1. SrCoSeO6 [C2, monoclinic]: r2SCAN+U shifted to the HSE06 gap threshold energy for direct absorption of 1 per micrometer 2.85 eV, theoretical onset energy in excess of the band gap E_g 0.03 eV, threshold energy for direct absorption of 10 per micrometer 3.52 eV, linear absorption coefficient (direct transitions, 589 nm) 0.00 per μm, maximum theoretical PV efficiency for a 0.5-micrometer-thick absorber (direct absorption only) 6.2 %
2. barium palladium hydride (Ba2PdH4) [I4/mmm, tetragonal]: vdW-DF-cx lowest optical phonon frequency at Γ (imaginary shown as negative) 72.33 cm⁻¹
3. strontium cadmium arsenide (SrCd2As2) [P-3m1, trigonal]: r2SCAN+rVV10 c_v at 298 K 0.261 kJ/(kg K)
4. intermetallic TaPd6Bi [P4/mmm, tetragonal], neutral antisite palladium on the bismuth sublattice (Pd_Bi), 32-atom supercell, referenced to the pure elements: PET-MAD-S 1.6 (machine-learned potential) defect formation energy 0.0 eV